{"formula": "B3 BeTe(100) deposited on cubic AlAs(100), lattice match 2", "xc": "HSE06 hybrid DFT", "remark": "this method missed its lab check", "CBO (BeTe − AlAs) [eV]": 1.13}